Computed values

When (NH4)2Zn(H2P2O7)2·2H2O (#2) is calculated with r²SCAN+rVV10, the B/G is 1.64, the longitudinal sound velocity v_L is 4.48 km s⁻¹, the shear wave velocity is 2.59 km s⁻¹, the v_m is 2.88 km s⁻¹, the θ_D is 411 K and the minimum lattice thermal conductivity κ_min is 1.2 W/m·K.